Computed values

Sr3FeGe2O9 (P-3m1) was studied in hybrid DFT (HSE06), where its theoretical band gap E_g equals 0.00 eV.
Ba3 Bi4 Cu2 Mg2 (P3̄m1) (-2% isotropic strain within the (0001) plane) was studied in hybrid DFT (HSE06), where its theoretical band gap E_g equals 0.46 eV.
Within HSEsol, the (1 0 0) face of B2 C1 Rh2 Y1 (I4/mmm) (film thickness 3.7 Å) is found to have a theoretical band gap E_g of 0.00 eV.
Within TM, La2 P1 Pt2 Sb1 (P3m1) is found to have a theoretical band gap E_g of 0.00 eV.